Computed values

With r2SCAN+rVV10, we obtain for La2I5 (P2_1/m, #11) a nearest neighbours (La–I) of 3.21 Å.
With DFT-r2SCAN, we obtain for Ge2P2S6 (P2_1/c, #14) a nearest neighbours (P–S) of 2.03 Å and a nearest neighbours (Ge–S) of 2.43 Å.